DFT results

compound  space group  method  result
TlAgPtF6  P312  PET-MAD-S 1.6 (machine-learned potential)  volume of the conventional unit cell (Z = 1) 174.3 Å³
Mg3Al2P4  C2/c  SevenNet-0 (machine-learned potential)  cell volume 721.3 Å³; number of formula units Z 4